{"compound": "monoclinic Ca3HfZr2N6", "space_group": "No. 12", "system": "C substitutional on N (C_N), 4i site at (0.17, 0, 0.06)", "method": "r²SCAN with HSE06 band edges", "remark": "further charges may be stable", "zero phonon line (electron capture at charge 0) [eV]": 0.81, "relaxation energy (electron capture at charge 0) [eV]": 0.41, "mean phonon energy (electron capture at charge 0) [meV]": 54, "lower bound on the Huang Rhys factor (electron capture at charge 0)": 7.6, "classical barrier to nonradiative capture (electron capture at charge 0) [eV]": 0.10, "emission peak if radiative (electron capture at charge 0) [eV]": 0.40}
{"compound": "tetragonal Cu2AlBSe4", "space_group": "No. 82", "system": "B-on-Al antisite (B_Al)", "method": "r²SCAN with HSE06 band edges", "zero phonon line (hole capture at charge -2) [eV]": 2.12, "relaxation energy (hole capture at charge -2) [eV]": 0.22, "mean phonon energy (hole capture at charge -2) [meV]": 36, "lower bound on the Huang Rhys factor (hole capture at charge -2)": 6.0, "classical barrier to nonradiative capture (hole capture at charge -2) [eV]": 4.18, "emission peak if radiative (hole capture at charge -2) [eV]": 1.90}